First-principles data

orthorhombic Bi2O9SrTa2 [Aea2], V_O defect, 4a position (0, 0, 0.49), optimal growth conditions for forming this defect by r2SCAN with HSE06 band edges (remark: further charges may be stable; By its imaginary polar vibration the perfect crystal would distort at 0 K, and these numbers are for the undistorted form) → formation energy E_f of the defect with charge +2 for a Fermi level at the top of the valence band -4.03 eV, formation energy E_f of the defect with charge +1 for a Fermi level at the top of the valence band -0.34 eV, formation energy E_f of the defect with charge 0 for a Fermi level at the top of the valence band 3.36 eV
monoclinic CsO12P4Pr [P2_1] by r²SCAN → elastic stiffness constant C46 4.3 GPa
trigonal CCr2Rh4 [P-3m1] by r²SCAN → mass density 10.44 g/cm3, energy relative to competing phases 126 meV atom⁻¹, E_coh 5.20 eV atom⁻¹, DOS at the Fermi level 0.87 per eV per atom
trigonal Ga2SSi [P-3m1] by r2SCAN+rVV10 → formation enthalpy -0.21 eV atom⁻¹
Gd2IrO6 [P212121], (001) surface, ending in O over O, O and Ir, from the bulk band edges by r²SCAN → CBM depth below vacuum 5.64 eV
trigonal Be2MgO8V2 [P-3] by HSE → theoretical direct band gap 5.03 eV
monoclinic NH4La(C2O4)2 [P2_1/c] by r2SCAN+rVV10 → modulus of rigidity (G) 16.0 GPa, Young's modulus of elasticity 41.9 GPa, Poisson ratio (ν) 0.31, mass density 2.94 g/cm3, inverse volume compressibility 31.3 GPa, elastic anisotropy (universal index) 2.9
monoclinic HfS3Se5Zr3 [Cm], at a pressure of 4 GPa by DFT-LDA → theoretical bandgap energy 0.00 eV
monoclinic K2LiO4Pa [P2/m] by r²SCAN → E_above_hull 64 meV atom⁻¹, E_coh 5.33 eV atom⁻¹, mass density 5.13 g/cm3, DFT+SOC formation energy -2.717 eV atom⁻¹
Sr2TeS [P4/mmm] by r2SCAN+rVV10 → E_above_hull 106 meV atom⁻¹, E_coh 4.53 eV atom⁻¹, mass density 4.29 g/cm3, DFT+SOC formation energy -2.154 eV atom⁻¹
tetragonal BiO4Y [I4_1/amd] by LDA+U → theoretical Eg (direct) 0.605 eV
rhombohedral S2Zr [R-3m] by r2SCAN+rVV10 → root-mean-square displacement of Zr along one axis at 298 K 0.095 Å, root-mean-square displacement of S along one axis at 298 K 0.085 Å
NaCl-type SnTe by GGA-PBEsol → formation enthalpy -0.29 eV atom⁻¹; vs experimental value: formation enthalpy = -61.2 kJ/mol, or -0.317 eV/atom (NaCl structure (B1), 298 K)
orthorhombic CoMnSn(001) slab [Cmcm] by r²SCAN → γ_surf 1.32 J m⁻²
AlGaN (Al fraction 0.1875)/InAlN (In fraction 0.3125) heterostructure, pseudomorphic on GaN(10−10) by HSE06 + SOC → electron barrier from the first layer into the second layer -0.364 eV, theoretical band gap of the first layer 3.503 eV
orthorhombic AgAu2(100) slab [Cmcm], thickness t = 10.2 Å by WC (remark: doubtful: it includes the strain energy of another functional's geometry) → γ_surf 1.14 J m⁻²
monoclinic AgSeTeY [P2_1] by r2SCAN and r2SCAN+rVV10 (remark: signs depend on the cell's orientation) → ionic Pockels tensor component r22^ion -0.21 pm/V, ionic Pockels tensor component r43^ion 0.92 pm/V, ionic Pockels tensor component r61^ion -0.38 pm/V, ionic Pockels tensor component r32^ion 0.57 pm/V, ionic Pockels tensor component r12^ion 0.16 pm/V, ionic Pockels tensor component r63^ion -0.32 pm/V
half-Heusler BiPtY by r²SCAN → bulk modulus B 97 GPa
I41/a CaWO4(001) on P42/nmc ZrO2(001) by r2SCAN+rVV10 with HSE06 band edges → hole barrier from the film into the substrate -0.0364 eV, electron barrier from the substrate into the film -0.148 eV
rhombohedral AsP [R3m] by optB86b-vdW → formation enthalpy 0.05 eV atom⁻¹
La5U2S12 [C2/m] by r2SCAN+rVV10 → formation enthalpy -2.21 eV atom⁻¹
monoclinic BaMo2O9Te, T/K = 300 by r²SCAN → lattice thermal conductivity along the a axis 1.1 W/m-K, κ_lat (b axis) 1.1 W/m-K, lattice thermal conductivity along the c axis 0.87 W/m-K
tetragonal AsIrLa [I4_1md] by r²SCAN → ħω_p,a 3.2 eV, ħω_p,c 2.7 eV
orthorhombic OSSn [Imma] by r²SCAN (remark: doubtful: the cell and its end members may not have kept one structure) → enthalpy of mixing ΔH_mix from the Fd-3m end members SnS2 and SnO2 22.32 meV atom⁻¹